We ran r2SCAN+rVV10 on rhombohedral BiSc$_{2}$Te [R$\bar{3}$m] and found that its C$_{11}$ is 116 GPa, its C$_{12}$ is 35.3 GPa, its C$_{13}$ is 49.8 GPa, its C$_{33}$ is 101 GPa, its C$_{44}$ is 54.7 GPa and its C$_{14}$ is 20.4 GPa.

We ran r2SCAN+rVV10 on the CsH(111)/MoSe$_{2}$(0001) interface and found that its work of separation is 0.224 J m-2, its closest atomic contact across the interface is 3.73 Å and its interface dipole potential step ΔV is -2.25 eV.

When trigonal Si$_{2}$MoVN$_{4}$ [P3m1] is calculated with MACE-MPA-0 (machine-learned potential) (remark: without LO-TO splitting), the highest phonon wavenumber at q = 0 (without LO–TO splitting) is 722 cm⁻¹.

We ran r²SCAN on monoclinic Li$_{3}$PTeSe$_{3}$ [Cm] and found that its average volume per atom is 25 A^3/atom.